{"compound": "α-quartz SiO2", "space_group": "P3221", "system": "vacancy of Si next to interstitial H", "method": "HSE", "ε(+/0) − Ev [eV]": 2.35, "Ec − ε(+/0) [eV]": 5.44}
{"compound": "HfSiO4", "space_group": "I41/amd", "system": "vacancy of O next to a vacancy of Si", "method": "r²SCAN", "remark": "the host may rearrange around v_O–v_Si(-4); v_O–v_Si(-4) may not be converged; v_O–v_Si can rearrange into a lower defect", "ε(3-/4-) − Ev [eV]": 6.04}
{"compound": "yttrium zinc sulfide (Y2ZnS4)", "space_group": "Pnma", "system": "S_{Zn} center", "method": "r2SCAN with HSE06 band edges", "ε(2+/+) − Ev [eV]": 0.75, "Ec − ε(2+/+) [eV]": 2.63, "ε(+/0) − Ev [eV]": 0.98, "Ec − ε(+/0) [eV]": 2.41, "ε(0/-) − Ev [eV]": 1.30, "Ec − ε(0/-) [eV]": 2.09}
{"compound": "Sr4SeS3", "space_group": "C2/m", "system": "interstitial Se", "method": "DD-RSH-CAM", "ε(2+/+) − Ev [eV]": 0.73, "Ec − ε(2+/+) [eV]": 3.32, "ε(+/0) − Ev [eV]": 0.75, "Ec − ε(+/0) [eV]": 3.29}
{"compound": "InMg2AgTe4", "space_group": "I-42m", "system": "Sm dopant on an Ag site", "method": "r2SCAN+rVV10 with HSE06 band edges", "remark": "further charges may be stable; 4f levels left out", "ε(2+/+) − Ev [eV]": 1.45, "Ec − ε(2+/+) [eV]": 0.61, "ε(+/0) − Ev [eV]": 1.88, "Ec − ε(+/0) [eV]": 0.18}
{"compound": "yttrium trifluoride (YF3)", "space_group": "P-3c1", "system": "Ca_{Y} center", "method": "HSE", "remark": "further charges may be stable", "ε(0/-) − Ev [eV]": 0.95, "Ec − ε(0/-) [eV]": 9.07}
{"compound": "Sr3CaHf4O12", "space_group": "Pm", "system": "Li on Sr's site, site 1a at 0.48 0 0.51", "method": "r2SCAN with HSE06 band edges", "ε(0/-) − Ev [eV]": 0.86, "Ec − ε(0/-) [eV]": 5.05}
{"compound": "Ca2HfO4", "space_group": "Pbam", "system": "Al on Hf's site", "method": "HSE", "remark": "further charges may be stable", "ε(+/-) − Ev [eV]": 0.92, "Ec − ε(+/-) [eV]": 4.55}
{"compound": "alpha-aluminium oxide", "space_group": "R-3c", "system": "B_{O} center", "method": "r2SCAN with HSE06 band edges", "remark": "further charges may be stable", "ε(0/-) − Ev [eV]": 5.15, "Ec − ε(0/-) [eV]": 2.95, "ε(-/2-) − Ev [eV]": 6.27, "Ec − ε(-/2-) [eV]": 1.82, "ε(2-/3-) − Ev [eV]": 7.80, "Ec − ε(2-/3-) [eV]": 0.29}
{"compound": "γ-BiBO", "space_group": "P2_1/c", "system": "Vac_{O} center, site multiplicity 4, Wyckoff letter e, coordinates 0.19 0.53 0.32", "method": "DD-RSH-CAM", "remark": "further charges may be stable", "ε(2+/0) − Ev [eV]": 4.46, "Ec − ε(2+/0) [eV]": 1.60}
{"compound": "barium titanium oxide (BaTiO3)", "space_group": "C222_1", "system": "O_{i} center", "method": "HSE", "remark": "further charges may be stable", "ε(0/2-) − Ev [eV]": 2.39, "Ec − ε(0/2-) [eV]": 1.21}
{"compound": "magnesia (MgO)", "space_group": "Fm-3m", "system": "Sc_{Mg}–Ti_{Mg} complex", "method": "PBE0", "ε(3+/2+) − Ev [eV]": 2.97, "ε(2+/+) − Ev [eV]": 4.71, "ε(+/0) − Ev [eV]": 6.06}